Li substituting for Zn (Li_Zn) in Ag3In3Zn (P6_3/mmc, no. 194) (1 in 4) was studied in DFT (PBEsol) (remark: doubtful), where its DOS near EF (about ±0.4 eV) equals 0.321 states/eV per atom.